Computed values

We ran PBEsol on Mg2Pt3O8 (P63mc) and found that its volume of the conventional unit cell is 294.3 Å³ and its number of formula units Z is 2.
We ran r²SCAN on AgAlGeS4 (I-4) and found that its volume of the conventional unit cell is 316.9 Å³, its number of formula units Z is 2 and its volume per atom is 22.63 Å³.
When KCuFeSe2 (I-4m2) is calculated with r²SCAN, the volume of the conventional unit cell is 222.6 Å³, the number of formula units Z is 2 and the volume per atom is 22.26 Å³.
When RuRh5 (C2/m) is calculated with PBEsol, the volume of the conventional unit cell is 162.0 Å³ and the number of formula units Z is 2.
We ran PET-OMat-S (machine-learned potential) on InBPAs (Pmm2) and found that its volume of the conventional unit cell is 77.24 Å³, its number of formula units Z is 1 and its volume per atom is 19.31 Å³.
We ran r²SCAN on TlGaS2 (I4/mcm) and found that its volume of the conventional unit cell (Z = 4) is 383.9 Å³ and its volume per atom is 23.99 Å³.
We ran SevenNet-0 (machine-learned potential) on SnGeTi2O8 (P3) and found that its volume of the conventional unit cell is 285.5 Å³ and its number of atoms in the cell is 12.
We ran r2SCAN+D4 on ScSiTe3 (R-3) and found that its volume of the conventional unit cell (hexagonal axes) is 926.1 Å³ and its number of atoms in the cell is 30.
We ran GFN1-xTB (tight binding) on SnGe7C4 (P3m1) and found that its volume of the conventional unit cell is 197.8 Å³, its number of formula units Z is 1 and its volume per atom is 16.48 Å³.
When MgZnPbSnTe4 (P2/m) is calculated with PBEsol, the volume of the conventional unit cell (8 atoms) is 225.2 Å³ and the volume per atom is 28.14 Å³.
We ran HSE06+D3 on Si2H2S3 (Pnma) and found that its volume of the conventional unit cell (Z = 4) is 536.8 Å³.
We ran HISS on La6BiO12 (R-3) and found that its volume of the conventional unit cell (hexagonal axes, 57 atoms) is 928.9 Å³.
We ran r²SCAN on ZnCdHg6Te8 (Pm) and found that its volume of the conventional unit cell is 553.7 Å³, its number of formula units Z is 1 and its volume per atom is 34.61 Å³.
We ran r2SCAN+rVV10 on Ba2Ge2Te5 (Pna21) and found that its volume of the conventional unit cell is 1236 Å³ and its number of formula units Z is 4.
We ran PBE on PrVGe3 (P63/mmc) and found that its volume of the conventional unit cell (Z = 2) is 193.2 Å³.
We ran r²SCAN on Ti2Mn2Co2GaAl (P-4m2) (remark: doubtful) and found that its volume of the conventional unit cell is 108.3 Å³ and its number of formula units Z is 1.
We ran r²SCAN on Au8GeAs15 (P1) and found that its volume of the conventional unit cell is 542.4 Å³ and its number of formula units Z is 1.
When Mo2Ni (I4/mcm) is calculated with EAM (force field), the volume of the conventional unit cell (12 atoms) is 170.3 Å³.
When TaVRu2 (P4/mmm) is calculated with HSE06, the volume of the conventional unit cell (4 atoms) is 57.75 Å³.
We ran PET-OMat-S (machine-learned potential) on Cu2NiAg (F-43m) and found that its volume of the conventional unit cell (16 atoms) is 208.5 Å³ and its volume per atom is 13.03 Å³.
When Hf2Cu2AlSiAs2 (P-4m2) is calculated with PBEsol, the volume of the conventional unit cell (Z = 1) is 125.7 Å³.
When Ni7Al2O10 (P-1) is calculated with r2SCAN+U, the volume of the conventional unit cell (Z = 1) is 175.4 Å³.
When Zr7NbPd16Ga8 (Fm-3m) is calculated with r²SCAN, the volume of the conventional unit cell (128 atoms) is 2097 Å³.
When SrBe(CO3)2 (C2) is calculated with HSE06, the volume of the conventional unit cell is 237.6 Å³ and the number of atoms in the cell is 20.